Q: What does r2SCAN give for Bi2HoIO4 (P4/mmm) (at a temperature of 600 K)?
A: The lattice thermal conductivity κL is 2.6 W/mK, the isotopically pure lattice thermal conductivity is 2.6 W/mK, the lattice thermal conductivity of a polycrystal with 100 nm grains is 2.2 W/mK, the phonon thermal diffusivity is 1.2 mm²/s, the ρc_v is 2.17 MJ/(m³ K) and the heat-capacity-weighted anharmonic phonon linewidth as a percentage of frequency is 7.4.

Q: What does r2SCAN+U give for CrO8V3 (Cm)?
A: The average volume of chromium atoms by Bader partitioning is 7.5 Å^3, the average volume of vanadium atoms by Bader partitioning is 7.0 Å^3 and the average volume of oxygen atoms by Bader partitioning is 13.2 Å^3.

Task: estimate the vdW-DF2 result for TaWMo3 (I4mm).
Answer: density of states within about 0.4 eV of the Fermi energy 0.464 states/eV per atom

Task: estimate the r2SCAN+rVV10 result for P-43m Cu3TaS4(110) on Pnma YScO3(100).
Answer: work of separation 1.12 J m-2, shortest nearest-neighbor distance across the interface 1.80 Å and interface dipole Δ 0.0479 eV

Task: estimate the HSE06 result for Ba3K2O8Pd4 (Pm).
Answer: computed energy band gap 3.3 eV

Task: estimate the HSE06 result for tetragonal BiOCl (P4/nmm).
Answer: length of lattice vector a 3.869 Å and c 7.963 Å
Measurements on it find a = 3.891, c = 7.369 Å (PbFCl type, 299 K).

Q: What does HSE06 give for CmAs(001) surface (Fm-3m) (film thickness 11.6 Å) (remark: doubtful: it includes the strain energy of another functional's geometry)?
A: The surface formation energy is 0.6 J m-2.

Q: What does r2SCAN give for CuPtSb(001) surface (Cmce) (film thickness 9.7 Å)?
A: The surface formation energy is 1.3 J m-2.